Simulation summary

According to DFT-r2SCAN, Mg₂P₃RbZn₂ (space group R3̄m) has a splitting of the top two valence bands of 0.00 eV. According to DFT-r2SCAN, KReO4 (space group I41/a) has a splitting of the top two valence bands of 0.00 eV. According to DFT-r2SCAN, RbCON₄H (space group P1̄) has a splitting of the top two valence bands of 0.09 eV. At the DFT-r2SCAN level, O₆RhTeY (space group P3̄1c) shows a splitting of the top two valence bands of 0.00 eV. According to r2SCAN+rVV10, beta-silicon tetrabromide has a splitting of the top two valence bands of 0.00 eV. According to DFT-r2SCAN, BaGeMg₃N₄ (space group Cm) has a splitting of the top two valence bands of 0.05 eV. At the r2SCAN+rVV10 level, Br₃KLi₂ (space group Immm) shows a splitting of the top two valence bands of 0.18 eV. At the r2SCAN+rVV10 level, Ca6As2PI3 (space group C2/m) shows a splitting of the top two valence bands of 0.00 eV. At the DFT-r2SCAN level, Cs2KTmF6 (space group Fm-3m) shows a splitting of the top two valence bands of 0.00 eV. At the DFT-r2SCAN level, Ca3C3Cl2 (space group Cmcm) shows a splitting of the top two valence bands of 0.00 eV. At the r2SCAN+rVV10 level, C₄H₄N₄O₂Zn (space group P2₁/c) shows a splitting of the top two valence bands of 0.00 eV. According to r2SCAN+rVV10, C9H6BrNO (space group P21/c) has a splitting of the top two valence bands of 0.00 eV. At the DFT-r2SCAN level, Ca₃In₂P₄ (space group Pnnm) shows a splitting of the top two valence bands of 0.08 eV. At the DFT-r2SCAN level, Dy₃GaO₆ (space group Cmc2₁) shows a splitting of the top two valence bands of 0.10 eV. According to DFT-r2SCAN, NaO₈SbV₂ (space group C2/m) has a splitting of the top two valence bands of 0.27 eV. According to DFT-r2SCAN, Ag₂Ba₂O₂Se₂Zn (space group Cmce) has a splitting of the top two valence bands of 0.00 eV.